Computed values

According to DFT-PBEsol, KAlSiO4 [No. 82] has a cell volume V of 215.3 Å³, a number of atoms in the cell of 14 and a volume per atom of 15.38 Å³.

At the DFT-PBE level, HfWN2 [No. 187] shows a unit-cell volume (4 atoms) of 44.08 Å³.

According to DFT-PBEsol, cubic perovskite YAlO3 [No. 221] has a unit cell volume (Z = 1) of 49.80 Å³.

According to MACE-MPA-0 (machine-learned potential), HfZr2TiO8 [C222] has a unit-cell volume of 336.4 Å³ and a number of formula units Z of 2.

According to SevenNet-l3i5+D3(BJ) (machine-learned potential), Ca4Nb2O9 [No. 176] has a volume of the conventional unit cell (30 atoms) of 420.2 Å³ and a volume per atom of 14.01 Å³.

At the r²SCAN+rVV10 level, ScTaFeGe2 [No. 12] shows a conventional cell volume of 310.5 Å³ and a number of atoms in the cell of 20.

According to HSE06+D3, CsZnSi3As5 [No. 17] has a unit cell volume (20 atoms) of 460.8 Å³.

According to DFT (r2SCAN), Na2LiNpS4 [No. 10] has a conventional cell volume (8 atoms) of 170.2 Å³.

At the DFT (r2SCAN) level, Ac2Zr3O9 [No. 2] shows a cell volume V (Z = 2) of 398.2 Å³.

At the DFT (r2SCAN) level, NiMoO(PO4) [C2/c] shows a unit-cell volume of 367.0 Å³ and a number of atoms in the cell of 32.

At the PET-OMAD-S (machine-learned potential) level, Pb3CdSTe3 [R3m] shows a unit cell volume (hexagonal axes, Z = 3) of 712.9 Å³ and a volume per atom of 29.70 Å³.

According to DFT-PBE, Ca2MnSbO6 [P21/c] has a unit cell volume of 242.6 Å³ and a number of atoms in the cell of 20.